An O interstitial (O<sub>i</sub>) in amorphous O<sub>75</sub>W<sub>25</sub> (site average) was studied in hybrid DFT (HSE06) (remark: this method failed its lab check; a learned potential made the glass), where its transition level above valence band (0/-2) equals 2.06 eV, its transition level below conduction band (0/-2) equals 1.71 eV, its transition level above valence band (+1/-2) equals 2.06 eV and its transition level below conduction band (+1/-2) equals 1.71 eV.
A Nb-site vacancy (V<sub>Nb</sub>) in CuNb<sub>13</sub>O<sub>33</sub> [C2/m, monoclinic] (4i site at (0.14, 0, 0.97)) was studied in r2SCAN with HSE06 band edges (remark: By its imaginary polar vibration the perfect crystal would distort at 0 K, and these numbers are for the undistorted form), where its transition level above valence band (0/-1) equals 0.07 eV, its transition level below conduction band (0/-1) equals 1.90 eV, its transition level above valence band (-4/-5) equals 1.36 eV and its transition level below conduction band (-4/-5) equals 0.61 eV.
Mg on the In site (Mg<sub>In</sub>) in InN [F-43m, cubic] was studied in hybrid DFT (HSE06), where its transition level above valence band (0/-1) equals 0.15 eV and its transition level below conduction band (0/-1) equals 0.32 eV. In experiments on InN (P63mc), the defect level above the valence band is 60 meV (for Mg, acceptor, approximate, photoluminescence) and the defect level above the valence band is 61 meV (for Mg, acceptor, approximate, low temperature, partially carrier-compensated layers, photoluminescence).
Ge on the Sc site (Ge<sub>Sc</sub>) in amorphous O<sub>60</sub>Sc<sub>40</sub> (site average) was studied in hybrid DFT (HSE06) (remark: this method failed its lab check; a learned potential made the glass), where its transition level above valence band (+1/0) equals 4.31 eV, its transition level below conduction band (+1/0) equals 1.18 eV, its transition level above valence band (0/-1) equals 2.93 eV, its transition level below conduction band (0/-1) equals 2.55 eV, its transition level above valence band (+1/-1) equals 3.62 eV and its transition level below conduction band (+1/-1) equals 1.86 eV.
Within hybrid DFT (HSE06), a Nd-site vacancy (V<sub>Nd</sub>) in BaNdGaO<sub>4</sub> [P2<sub>1</sub>2<sub>1</sub>2<sub>1</sub>, orthorhombic] (remark: 4f levels left out) is found to have a transition level above valence band (+3/+2) of 0.62 eV and a transition level below conduction band (+3/+2) of 4.85 eV.
A P interstitial (P<sub>i</sub>) in ordered GaAs<sub>0.75</sub>P<sub>0.25</sub> [P-43m, cubic] was studied in hybrid DFT (HSE06), where its transition level above valence band (+1/0) equals 0.76 eV, its transition level below conduction band (+1/0) equals 0.91 eV, its transition level above valence band (0/-1) equals 0.88 eV and its transition level below conduction band (0/-1) equals 0.79 eV.
Within hybrid DFT (HSE06), O vacancy in Ra2In2O5 [Ima2] (site 8c at 0.01 0.75 0.25) (remark: further charges may be stable) is found to have a transition level above valence band (+2/+1) of 1.83 eV, a transition level below conduction band (+2/+1) of 0.06 eV, a transition level above valence band (+1/0) of 1.87 eV and a transition level below conduction band (+1/0) of 0.01 eV.
N on O's site in BaPr2Sc2O7 [P42/mnm] (site 8j at 0.31 0.31 0.29) was studied in DD-RSH-CAM (remark: 4f levels left out), where its transition level above valence band (+3/+2) equals 2.05 eV, its transition level below conduction band (+3/+2) equals 4.35 eV, its transition level above valence band (0/-1) equals 3.04 eV and its transition level below conduction band (0/-1) equals 3.36 eV.